DFT results

MgCd2Te3 (space group Cmc21) by WC => conventional cell volume 822.5 Å³, number of formula units Z 4
α-Sn3Co by r2SCAN+rVV10 => conventional cell volume (Z = 8) 659.2 Å³